Simulation summary

| crystal | symmetry | theory | remark | result |
|---|---|---|---|---|
| orthorhombic CaZnHf2O6 | Imm2, orthorhombic | MS0 | - | unit cell volume (20 atoms) 243.5 Å³ |
| cubic palladium diselenide | - | PBE | - | unit cell volume (12 atoms) 246.2 Å³ |
| wurtzite AlAs | P63mc | GFN1-xTB (tight binding) | - | unit cell volume (Z = 2) 86.75 Å³; volume per atom 21.69 Å³ |
| tetragonal CaSrHf2O6 | P4/mmm, tetragonal | SevenNet-0 (machine-learned potential) | - | unit cell volume (10 atoms) 140.2 Å³ |
| monoclinic Mg2ZnCdTe4 | Pm, monoclinic | SevenNet-l3i5 (machine-learned potential) | - | unit cell volume 270.3 Å³; number of formula units Z 1; volume per atom 33.78 Å³ |
| monoclinic SnGe3Se8 | C2, monoclinic | WC | - | unit cell volume 685.6 Å³; number of formula units Z 2; volume per atom 28.57 Å³ |
| monoclinic Ga2AlBP4 | Pm, monoclinic | PBEsol | - | unit cell volume (Z = 1) 142.6 Å³ |
| monoclinic Rh2Pt5 | C2/m, monoclinic | PET-MAD-S 1.6 (machine-learned potential) | - | unit cell volume 208.8 Å³; number of atoms in the cell 14 |
| monoclinic Hf4CoAuP2 | Pm, monoclinic | r2SCAN | - | unit cell volume (Z = 1) 137.6 Å³ |
| monoclinic copper metaborate | C2/c, monoclinic | r2SCAN | not the ground state | unit cell volume (28 atoms) 223.3 Å³ |
| trigonal Ti6N | P-31c, trigonal | r2SCAN | - | unit cell volume (Z = 2) 215.0 Å³ |
| trigonal Ge5Si3 | P3m1, trigonal | Tersoff (force field) | - | unit cell volume 172.8 Å³; number of formula units Z 1; volume per atom 21.60 Å³ |
| tetragonal BaYCu2O5 | P4/mmm, tetragonal | PBE | - | unit cell volume 114.6 Å³; number of formula units Z 1 |
| monoclinic Mg4ZnS5 | C2/m, monoclinic | PBEsol | - | unit cell volume 348.6 Å³; number of atoms in the cell 20 |
| monoclinic CuNCO | P21/m, monoclinic | HSE06+D3 | - | unit cell volume (Z = 2) 116.3 Å³ |
| rhombohedral Al8PAs3Sb4 | R3m, rhombohedral | PBEsol | - | unit cell volume (hexagonal axes) 1228 Å³; number of formula units Z 3 |
| orthorhombic Rb2CuFeSe4 | Fddd, orthorhombic | r2SCAN+rVV10 | - | unit cell volume (64 atoms) 1756 Å³ |
| wadeite-type Rb2TiSi3O9 | - | r2SCAN | - | unit cell volume (Z = 2) 412.5 Å³; volume per atom 13.75 Å³ |
| cubic MnZn | Pm-3m, cubic | PBEsol | - | unit cell volume 25.41 Å³; number of atoms in the cell 2; volume per atom 12.70 Å³ |
| tetragonal WMoO4 | P-421m, tetragonal | MACE-MPA-0 (machine-learned potential) | doubtful: it relaxed to a cell whose proportions differ from the given one's by over 8% | unit cell volume (12 atoms) 150.5 Å³; volume per atom 12.54 Å³ |
| distorted inverse spinel lithium copper vanadate | - | r2SCAN | - | unit cell volume 283.6 Å³; number of formula units Z 4 |
| rock-salt InP | Fm-3m | r2SCAN | - | unit cell volume 166.0 Å³; number of formula units Z 4 |
| GdGa3O6 | Cm | PBEsol | - | unit cell volume (Z = 2) 242.0 Å³ |
| Au2RuO6 | C2/m | r2SCAN | - | unit cell volume (18 atoms) 261.5 Å³ |
| cubic Mn2GaGe | Fm-3m, cubic | r2SCAN | - | unit cell volume 235.7 Å³; number of atoms in the cell 16 |
| monoclinic LiCaC2N | C2/m, monoclinic | r2SCAN | - | unit cell volume (Z = 4) 249.8 Å³ |
| C4H12F10N2Th2 | P21/c | r2SCAN+rVV10 | - | unit cell volume (Z = 2) 549.6 Å³ |
| hexagonal HoNi4In | P63mc, hexagonal | r2SCAN | - | unit cell volume (Z = 2) 169.0 Å³ |
| tetragonal Ni2GaAl | P4/mmm, tetragonal | MS-PBEl | - | unit cell volume 47.51 Å³; number of formula units Z 1 |
| hexagonal PbSrSn2O6 | P-6m2, hexagonal | r2SCAN | - | unit cell volume (10 atoms) 152.1 Å³; volume per atom 15.21 Å³ |
| hexagonal Al2TeSe | P-6m2, hexagonal | rVV10 | - | unit cell volume (8 atoms) 230.2 Å³ |
| rock-salt cadmium sulfide | - | PBE | - | unit cell volume 166.7 Å³; number of formula units Z 4 |